Compound	Symmetry	Method	Result
SnPtSe4	C2/m	r2SCAN+rVV10	unit cell volume 286.1 Å³; number of formula units Z 2
LaMgP2	P21/c	DFT (r2SCAN)	unit cell volume 383.5 Å³; number of atoms in the cell 16
MgCoO2	Ama2, orthorhombic	MACE-MPA-0 (machine-learned potential)	conventional cell volume 407.1 Å³; number of atoms in the cell 32
Cs2Ag2TiS4	P4_2/mcm, tetragonal	vdW-DF3-opt2	unit cell volume (Z = 2) 485.8 Å³
VCo2Ni	R-3m, rhombohedral	DFT (r2SCAN)	unit cell volume (hexagonal axes) 391.3 Å³; number of formula units Z 9; volume per atom 10.87 Å³
Pt	Fm-3m	vdW-DF-cx	volume of the conventional unit cell 60.68 Å³; number of atoms in the cell 4
CuAl2-type iron digermanide	-	r2SCAN0	conventional cell volume (Z = 4) 178.7 Å³
Sn2Se5	C2/m, monoclinic	PET-MAD-S 1.6 (machine-learned potential)	conventional cell volume 424.6 Å³; number of atoms in the cell 14
Al3VO7	R3, rhombohedral	DFT (r2SCAN)	volume of the unit cell (hexagonal axes, Z = 3) 314.5 Å³
LaRuSbO6	P312, trigonal	DFT (r2SCAN)	conventional cell volume 124.7 Å³; number of atoms in the cell 9; volume per atom 13.86 Å³
NbGa	Cmcm, orthorhombic	HSE12	unit cell volume (8 atoms) 130.6 Å³
Ca3SiP4	Pnma	DFT (r2SCAN)	unit cell volume 698.6 Å³; number of atoms in the cell 32